Task: estimate the r²SCAN result for CaPd2Zn10 (space group Fmmm, orthorhombic).
Answer: width of the hyperbolic frequency range 0.00 eV and mean imaginary dielectric constant ε₂ due to interband transitions at wavelengths of 800 to 2500 nm 58

Q: What does r²SCAN give for A15 Nb3Au (-2.4% biaxial strain in the (001) plane)?
A: The ρ is 11.51 g/cm3, the mean nearest-neighbour distance is 2.631 Å, the shortest Au–neighbor distance in the first coordination shell is 2.853 Å, the maximum first-shell Au–neighbour separation r_max is 2.933 Å and the ε_⊥ (normal to the (001) plane) is 1.685 %.

Q: What does r²SCAN give for Ca2AgAl6 (space group C2/m, monoclinic) (remark: metallic, and in good metals electrons carry most of the heat)?
A: The ratio of bulk to shear moduli (K/G) is 1.73, the P-wave velocity V_P is 6.00 km/s, the shear-wave speed c_s is 3.43 km/s, the mean acoustic wave velocity is 3.81 km/s, the Debye temperature is 416 K and the glass limit of κ_lat is 0.96 W/mK.

Task: estimate the r²SCAN result for BaBi2O6 (space group Fddd, orthorhombic).
Answer: average frequency weighted by the Ba partial VDOS 89 cm-1, average frequency weighted by the Bi partial VDOS 150 cm-1 and average frequency weighted by the O partial VDOS 389 cm-1

Task: estimate the r2SCAN+rVV10 result for Ga3PSe3 (space group R3m, rhombohedral).
Answer: B_0 56 GPa

Task: estimate the r2SCAN, with independent particles result for Cs2Mg5Ga3 (space group I4/mmm, tetragonal).
Answer: extinction coefficient k of the film at 365 nm 3.20 and film refractive index at 365 nm 1.38

Task: estimate the r²SCAN result for HgMg3Te4 (space group Amm2) (-1% uniaxial strain along [001]).
Answer: unit-cell edge length a 4.625 Å, b lattice parameter 9.219 Å, c-axis length 12.80 Å, ρ 4.768 g/cm3, mean nearest-neighbour distance 2.801 Å and shortest Hg–neighbor distance in the first coordination shell 2.844 Å

Q: What does r²SCAN give for a neutral vacancy on the aluminum sublattice (V_Al) in Ni3Cu2Al (space group P-3, trigonal) (36-atom cell)?
A: The average DOS within approximately ±0.4 eV of the Fermi level is 0.754 states/eV per atom, the spin polarization P close to the Fermi level is -41.97 %, the net magnetic moment of the simulation cell (spin only) is 5.25 Bohr magnetons and the largest single-site spin moment (m_max) is 0.440 Bohr magnetons.

Q: What does SevenNet-0 (machine-learned potential) give for Co3PdNi4 (space group C2/m, monoclinic)?
A: The lowest Γ-point phonon frequency excluding acoustic modes (imaginary reported as negative) is 107.0 cm-1.

Q: What does r2SCAN+rVV10 give for C32H22Cd2N6O14 (space group P-1, triclinic)?
A: The elastic tensor component C45 is 0.2 GPa, the elastic tensor component C46 is -3.6 GPa and the elastic tensor component C56 is 2.1 GPa.

Q: What does r2SCAN+rVV10 give for the Ti2AlN(0001)/GeAsSe(001) interface?
A: The shortest distance across the interface is 2.43 Å and the interface dipole barrier is -0.05 eV.

Task: estimate the HSE06 result for AgTa3S6 (space group P63/mcm, hexagonal).
Answer: calculated energy gap including spin-orbit interaction 0.00 eV

Q: What does HSE06 give for Ni2CuGa (space group P4/mmm, tetragonal) (+6.75% shear strain between [110] and [001])?
A: The average DOS within approximately ±0.2 eV of the Fermi level is 0.225 states/eV per atom, the total energy per atom referenced to zero strain is 18.41 meV per atom and the shear stress τ is 7.594 GPa.

Q: What does r²SCAN give for chalcopyrite-type zinc tin phosphide?
A: The median optical transition energy is 4.317 eV.

Q: What does r2SCAN+rVV10 give for Fm-3m Al(110) on I-42d CuGaS2(101) (remark: this method failed a lab check: work of separation)?
A: The separation work is 1.29 J m-2.

Task: estimate the r²SCAN result for BaAuSn3(112) (space group I4mm, tetragonal) (Au-terminated, with BaSn2 beneath).
Answer: workfunction 3.78 eV